* cubic LiYPtSn [F-43m, #216]: DFT (PBEsol) unit-cell volume (Z = 4) 293.9 Å³
* tetragonal bismuth oxyselenide [I4/mmm, #139]: N12 unit-cell volume 182.9 Å³, number of formula units Z 2
* VBiO5 [C2/c]: LDA+U unit-cell volume (Z = 4) 429.1 Å³
* cubic IrRhZnAl [F-43m, #216]: DFT (PBEsol) unit-cell volume (Z = 4) 212.0 Å³
* trigonal RbKZn2BiAs [P3m1, #156]: r²SCAN+rVV10 unit-cell volume 182.3 Å³, number of atoms in the cell 6
* CuPt-ordered In2PAs: GFN1-xTB (tight binding) unit-cell volume (hexagonal axes) 326.9 Å³, number of formula units Z 3
* orthorhombic BaZn2Si2O7 [Cmcm, #63]: r2SCAN meta-GGA unit-cell volume 673.0 Å³, number of formula units Z 4
* orthorhombic Nb6V3Ni3C2 [Imm2, #44]: r2SCAN meta-GGA unit-cell volume (Z = 4) 763.8 Å³